Task: estimate the DFT-r2SCAN result for Pd2W (Immm, No. 71).
Answer: conventional cell volume (Z = 2) 88.97 Å³

Task: estimate the rev-vdW-DF2 result for CoGeRuSi (P4mm, No. 99).
Answer: conventional cell volume (4 atoms) 51.87 Å³

Task: estimate the r2SCAN+rVV10 result for dimolybdenum phosphide (Mo2P) (I4/mcm, No. 140).
Answer: conventional cell volume (12 atoms) 166.4 Å³ and volume per atom 13.87 Å³

Q: What does DFT-r2SCAN give for As2BaCu6 (P4/mmm, No. 123)?
A: The conventional cell volume is 152.6 Å³, the number of atoms in the cell is 9 and the volume per atom is 16.96 Å³.

Q: What does DFT-PBEsol give for ordered Ta0.5Nb0.5CrMo (Imm2, No. 44)?
A: The conventional cell volume (12 atoms) is 181.2 Å³ and the volume per atom is 15.10 Å³.

Task: estimate the PET-OMat-S (machine-learned potential) result for BiBr2Ca8SbTe4 (C222, No. 21).
Answer: conventional cell volume 1039 Å³ and number of formula units Z 2

Q: What does BEEF-vdW give for Ba2S2Se2Si (P21/m, No. 11)?
A: The conventional cell volume is 419.0 Å³, the number of atoms in the cell is 14 and the volume per atom is 29.93 Å³.

Task: estimate the r2SCAN+U+rVV10 result for Bi2NiO5 (P1, No. 1).
Answer: conventional cell volume (Z = 10) 1007 Å³

Task: estimate the DFT-PBEsol result for Al3Eu2Zn (R-3m, No. 166).
Answer: conventional cell volume (hexagonal axes, Z = 3) 369.0 Å³ and volume per atom 20.50 Å³

Q: What does r2SCAN+rVV10 give for NaO8U3 (P-62m, No. 189)?
A: The conventional cell volume is 172.0 Å³ and the number of formula units Z is 1.

Task: estimate the DFT-PBEsol result for Au5Ba2Sb3 (P-4m2, No. 115).
Answer: conventional cell volume 265.8 Å³ and number of formula units Z 1

Task: estimate the DFT-PBEsol result for Cd3Pd (Fmmm, No. 69).
Answer: conventional cell volume 288.2 Å³, number of atoms in the cell 16 and volume per atom 18.01 Å³

Q: What does DFT-PBEsol give for orthorhombic perovskite LaNO2Ti (Imma, No. 74)?
A: The conventional cell volume is 241.0 Å³ and the number of formula units Z is 4.

Task: estimate the SevenNet-0 (machine-learned potential) result for 21R-carborundum (R3m, No. 160).
Answer: conventional cell volume (hexagonal axes) 440.8 Å³ and number of atoms in the cell 42

Task: estimate the r2SCAN+rVV10 result for Si2AsP (R3m).
Answer: conventional cell volume (hexagonal axes) 259.4 Å³, number of formula units Z 3 and volume per atom 21.62 Å³

Task: estimate the DFT-r2SCAN result for Cs2HfO12W3 (P4332, No. 212).
Answer: conventional cell volume (72 atoms) 1133 Å³